DFT results

Crystal & Symmetry & Case & Theory & Remark & Result \\
\hline
Cs3ZnH5 & I4/mcm & Zn vacancy & HSE06 & - & (0/2+) transition level above the valence band 1.69 eV; (0/2+) transition level below the conduction band 2.02 eV; (2-/0) transition level above the valence band 2.82 eV; (2-/0) transition level below the conduction band 0.89 eV \\
amorphous ZrO2 & - & H on O's site, mean over sites & r2SCAN & the same calculation in HSE06 failed its lab check; a learned potential made the glass & (0/+) donor level above the valence band 3.74 eV; (-/0) acceptor level above the valence band 3.81 eV; (-/+) transition level above the valence band 3.78 eV \\
monoclinic hafnium oxide & P2$_{1}$/c & In$_\text{Hf}$ center & r2SCAN with HSE06 band edges & further charges may be stable & (-/0) acceptor level above the valence band 0.86 eV; (-/0) acceptor level below the conduction band 4.83 eV \\
VRuAs & F$\bar{4}$3m & C$_\text{As}$ center & r2SCAN with HSE06 band edges & further charges may be stable & (-/+) transition level above the valence band 0.42 eV; (-/+) transition level below the conduction band 0.75 eV \\
AgCuCdSiS$_{4}$ & I$\bar{4}$ & Ho$_\text{Cd}$ center & HSE06 & 4f levels left out & (0/+) donor level above the valence band 2.08 eV; (0/+) donor level below the conduction band 0.03 eV \\
Nb$_{3}$SBr$_{7}$ & P3m1 & Te$_\text{Br}$ center, site 3d at 0.83 0.17 0.73 & HSE06 & - & (-/0) acceptor level above the valence band 1.01 eV; (-/0) acceptor level below the conduction band 0.60 eV \\
sillenite bismuth silicon oxide & - & H$_\text{i}$ center & HSE06 & - & (-/+) transition level above the valence band 2.92 eV; (-/+) transition level below the conduction band 0.69 eV \\
zincblende magnesium telluride & - & Li$_\text{i}$ center & HSE06 & - & (0/+) donor level above the valence band 3.28 eV; (0/+) donor level below the conduction band 0.05 eV \\
BaSr$_{2}$AlO$_{4}$F & I4/mcm & V$_\text{Sr}$ center & HSE06 & further charges may be stable & (2-/-) double acceptor level above the valence band 1.03 eV; (2-/-) double acceptor level below the conduction band 5.08 eV \\
vanadium pentoxide & C2/m & F$_\text{O}$ center, site 4i at 0.15 0 0.48 & HSE06 & further charges may be stable & (0/+) donor level above the valence band 2.32 eV; (0/+) donor level below the conduction band 0.82 eV \\
wurtzite GaSb & P63mc & Mg on Ga's site & HSE06 & - & (-/0) acceptor level above the valence band 0.02 eV; (-/0) acceptor level below the conduction band 0.72 eV \\
MgHgZn$_{2}$S$_{4}$ & I$\bar{4}$2m & Li$_\text{Mg}$ center & r2SCAN with HSE06 band edges & - & (-/+) transition level above the valence band 0.60 eV; (-/+) transition level below the conduction band 2.08 eV \\
Zn2SnSiAs4 & I-4 & Sn vacancy & r2SCAN with HSE06 band edges & further charges may be stable & (+/2+) double donor level above the valence band 0.31 eV; (+/2+) double donor level below the conduction band 1.05 eV; (0/+) donor level above the valence band 0.46 eV; (0/+) donor level below the conduction band 0.91 eV; (3-/0) transition level above the valence band 1.00 eV; (3-/0) transition level below the conduction band 0.37 eV \\
Mg$_{2}$InPN$_{4}$ & Pmn2$_{1}$ & In$_\text{N}$ center, site 4b at 0.21 0.82 0.1 & DD-RSH-CAM & further charges may be stable & (3+/4+) transition level above the valence band 1.74 eV; (3+/4+) transition level below the conduction band 2.16 eV; (2+/3+) triple donor level above the valence band 1.88 eV; (2+/3+) triple donor level below the conduction band 2.02 eV; (+/2+) double donor level above the valence band 2.80 eV; (+/2+) double donor level below the conduction band 1.10 eV \\
MgHgSn$_{2}$As$_{4}$ & I$\bar{4}$ & O$_\text{As}$ center & HSE06 & - & (0/+) donor level above the valence band 0.46 eV; (0/+) donor level below the conduction band 0.00 eV \\
Ba$_{13}$Sn$_{8}$Si$_{6}$As$_{22}$ & I$\bar{4}$2m & V$_\text{Sn}$ center & HSE06 & - & (+/2+) double donor level above the valence band 0.25 eV; (+/2+) double donor level below the conduction band 0.93 eV; (0/+) donor level above the valence band 0.25 eV; (0/+) donor level below the conduction band 0.93 eV; (2-/0) transition level above the valence band 0.74 eV; (2-/0) transition level below the conduction band 0.43 eV \\
orthorhombic silicon diarsenide & - & C$_\text{As}$ center, site 4h at 0.05 0.89 0.5 & HSE06 & - & (-/0) acceptor level above the valence band 0.34 eV; (-/0) acceptor level below the conduction band 1.16 eV \\
rutile tin dioxide & P4$_{2}$/mnm & K$_\text{Sn}$ center & DD-RSH-CAM & - & (2-/-) double acceptor level above the valence band 2.54 eV; (2-/-) double acceptor level below the conduction band 1.61 eV; (3-/2-) triple acceptor level above the valence band 2.98 eV; (3-/2-) triple acceptor level below the conduction band 1.16 eV \\
Cd3Se2S & Cc & S on Cd's site, site 4a at 0.02 0.42 0.01 & HSE06 & - & (2-/-) double acceptor level above the valence band 1.65 eV; (2-/-) double acceptor level below the conduction band 0.04 eV \\
stannite copper cadmium tin sulfide & I$\bar{4}$2m & Cd$_\text{Cu}$ center & r2SCAN with HSE06 band edges & - & (0/+) donor level above the valence band 1.05 eV; (0/+) donor level below the conduction band 0.01 eV \\
CaGeSiO$_{5}$ & C2/c & Li$_\text{Ca}$ center & HSE06 & further charges may be stable & (-/0) acceptor level above the valence band 0.88 eV; (-/0) acceptor level below the conduction band 4.85 eV \\
KCu$_{2}$NbSe$_{4}$ & Ama2 & Fe$_\text{Nb}$ center & HSE06 & - & (-/0) acceptor level above the valence band 0.64 eV; (-/0) acceptor level below the conduction band 1.57 eV; (2-/-) double acceptor level above the valence band 1.21 eV; (2-/-) double acceptor level below the conduction band 1.00 eV \\
AgCuHgSiSe$_{4}$ & I$\bar{4}$ & Mg$_\text{Cu}$ center & HSE06 & further charges may be stable & (0/+) donor level above the valence band 0.85 eV; (0/+) donor level below the conduction band 0.00 eV \\
wurtzite ZnTe & P63mc & O on Te's site & HSE06 & - & (-/0) acceptor level above the valence band 1.95 eV; (-/0) acceptor level below the conduction band 0.39 eV; (2-/-) double acceptor level above the valence band 2.16 eV; (2-/-) double acceptor level below the conduction band 0.19 eV \\
Ag$_{2}$VO$_{2}$(AsO$_{4}$) & P$\bar{1}$ & Si$_\text{As}$ center & HSE06 & - & (-/0) acceptor level above the valence band 0.52 eV; (-/0) acceptor level below the conduction band 2.38 eV \\
Na$_{3}$SbO$_{3}$ & I$\bar{4}$3m & Sn$_\text{Sb}$ center & r2SCAN with HSE06 band edges & further charges may be stable & (-/0) acceptor level above the valence band 2.13 eV; (-/0) acceptor level below the conduction band 1.96 eV \\
GaVO4 & C2/m & interstitial H & r2SCAN with HSE06 band edges & - & (0/+) donor level above the valence band 2.65 eV; (0/+) donor level below the conduction band 1.06 eV \\
Cu$_{2}$MoSe$_{4}$ & P$\bar{4}$2m & Ta$_\text{Mo}$ center & r2SCAN+rVV10 with HSE06 band edges & - & (-/0) acceptor level above the valence band 0.13 eV; (-/0) acceptor level below the conduction band 1.22 eV \\
HP3-silicon disulfide & - & N$_\text{S}$ center & HSE06 & - & (0/+) donor level above the valence band 0.03 eV; (0/+) donor level below the conduction band 4.17 eV; (-/0) acceptor level above the valence band 0.98 eV; (-/0) acceptor level below the conduction band 3.22 eV \\
ordered MgTe$_{0.5}$S$_{0.5}$ & P3m1 & S$_\text{i}$ center & r2SCAN+rVV10 with HSE06 band edges & further charges may be stable & (2-/0) transition level above the valence band 1.20 eV; (2-/0) transition level below the conduction band 1.20 eV \\
calcium diselenite & Pbca & S$_\text{O}$ center, site 8c at 0.24 0.13 0.77 & DD-RSH-CAM & - & (0/2+) transition level above the valence band 1.74 eV; (0/2+) transition level below the conduction band 4.84 eV \\
ordered Mg$_{0.25}$Hg$_{0.75}$S & P$\bar{4}$3m & Hg$_\text{Mg}$ center & r2SCAN+rVV10 with HSE06 band edges & further charges may be stable & (0/2+) transition level above the valence band 0.14 eV; (0/2+) transition level below the conduction band 1.23 eV \\